Calculated properties

In₂Zr₂Se₃S₃ (Pm, no. 6); BEEF-vdW; volume of the unit cell (10 atoms): 272.8 Å³
intermetallic NbMo₂ (P-3m1, no. 164); MACE-MPA-0 (machine-learned potential); volume of the unit cell: 49.38 Å³; number of formula units Z: 1